{"formula": "TaNi5", "sg": "P-62m", "xc": "EAM (force field)", "unit cell volume [Å³]": 69.76, "number of formula units Z": 1}
{"formula": "triclinic S1 Te1 Tl1", "sg": "P1", "xc": "r2SCAN+rVV10", "cell volume V [Å³]": 180.9, "number of atoms in the cell": 6, "volume per atom [Å³]": 30.15}
{"formula": "cubic ordered CsMg₀.₅Cd₀.₅H₃", "sg": "Fm3̄m", "xc": "PBE0", "cell volume V [Å³]": 624.8, "number of atoms in the cell": 40}
{"formula": "AuCu3-type YPt₃", "xc": "LAK", "unit cell volume [Å³]": 72.28, "number of formula units Z": 1}
{"formula": "YIr3B2", "sg": "P6/mmm", "xc": "r2SCAN-L", "cell volume V (Z = 1) [Å³]": 81.48}
{"formula": "orthorhombic Ga2 In1 O6 Sc1", "sg": "Imm2", "xc": "HSE06", "conventional cell volume [Å³]": 450.0, "number of formula units Z": 4, "volume per atom [Å³]": 11.25}
{"formula": "MgTiRhGa", "sg": "F-43m", "xc": "PBEsol", "cell volume V [Å³]": 235.3, "number of formula units Z": 4}
{"formula": "Ti8N7", "sg": "P4332", "xc": "r2SCAN", "unit cell volume [Å³]": 606.6, "number of atoms in the cell": 60}
{"formula": "monoclinic B1 Bi1 O3", "sg": "P2₁/c", "xc": "r2SCAN", "unit cell volume (Z = 4) [Å³]": 287.4, "volume per atom [Å³]": 14.37}
{"formula": "Er2Al3N5", "sg": "R-3m", "xc": "r2SCAN", "conventional cell volume (hexagonal axes, 30 atoms) [Å³]": 310.5}
{"formula": "rhombohedral Cu1 Ni3 Rh1 Ta1", "sg": "R3m", "xc": "PBEsol", "cell volume V (hexagonal axes, Z = 3) [Å³]": 215.2}
{"formula": "hexagonal C4 Ti3 W1", "sg": "P6₃/mmc", "xc": "r2SCAN", "cell volume V [Å³]": 324.5, "number of atoms in the cell": 32}
{"formula": "ZrTiO4", "sg": "I41md", "xc": "r2SCAN+rVV10", "unit-cell volume (24 atoms) [Å³]": 276.9}
{"formula": "orthorhombic Hf1 S2", "sg": "Pca2₁", "xc": "vdW-DF", "unit-cell volume [Å³]": 247.5, "number of atoms in the cell": 12}
{"formula": "cubic F6 Mg1 Sn1", "sg": "Fm3̄m", "xc": "PBEsol", "unit cell volume [Å³]": 493.6, "number of atoms in the cell": 32}
{"formula": "orthorhombic Pd3 Pt3 Zr2", "sg": "Pmmm", "xc": "r2SCAN", "unit cell volume [Å³]": 129.2, "number of atoms in the cell": 8}